r²SCAN+rVV10 run on Tl2PbTeCl2 (I4/mmm) finished: volume of the conventional unit cell (Z = 2) = 396.4 Å³, volume per atom = 33.03 Å³
SevenNet-0 (machine-learned potential) run on Hf2SnGeO8 (Pmmm) finished: volume of the conventional unit cell = 287.0 Å³, number of atoms in the cell = 24
r2SCAN run on Ni2MnAl (Fm-3m) finished: volume of the conventional unit cell (Z = 4) = 191.7 Å³, volume per atom = 11.98 Å³
PBEsol run on Ti2N2Se (P-3m1) finished: volume of the conventional unit cell (Z = 1) = 62.81 Å³, volume per atom = 12.56 Å³
r²SCAN+U run on 3R-YCuO2 finished: volume of the conventional unit cell (hexagonal axes) = 184.2 Å³, number of formula units Z = 3
PBE+D3(BJ) run on ordered W0.5Mo0.5O2 (Cm, No. 8) finished: volume of the conventional unit cell = 137.6 Å³, number of atoms in the cell = 12, volume per atom = 11.47 Å³
PBEsol run on CaCu5 (P6/mmm) finished: volume of the conventional unit cell = 87.22 Å³, number of atoms in the cell = 6
r2SCAN run on MgPd2Ga2 (P4/mbm, No. 127) finished: volume of the conventional unit cell (10 atoms) = 158.3 Å³
LDA run on L12 ScPd3 finished: volume of the conventional unit cell (Z = 1) = 59.48 Å³
r²SCAN+U run on MgCdFe4O8 (R3m, No. 160) finished: volume of the conventional unit cell (hexagonal axes) = 472.5 Å³, number of formula units Z = 3, volume per atom = 11.25 Å³
PBE run on Pd3NiSi4 (R3, No. 146) finished: volume of the conventional unit cell (hexagonal axes, Z = 3) = 334.3 Å³, volume per atom = 13.93 Å³
r2SCAN run on ZrTiCo2Sb2 (P-4m2) finished: volume of the conventional unit cell (6 atoms) = 106.2 Å³
r2SCAN run on NpNiB4 (P4/mmm, No. 123) finished: volume of the conventional unit cell = 59.76 Å³, number of formula units Z = 1
vdW-DF2 run on Rb2NaInBr4 (P2/m, No. 10) finished: volume of the conventional unit cell (Z = 1) = 308.1 Å³
r2SCAN run on Cs2BaOsO6 (Fm-3m) finished: volume of the conventional unit cell = 731.2 Å³, number of formula units Z = 4, volume per atom = 18.28 Å³
HSE06 run on CuGa2PSeS (C2221, No. 20) finished: volume of the conventional unit cell = 491.2 Å³, number of atoms in the cell = 24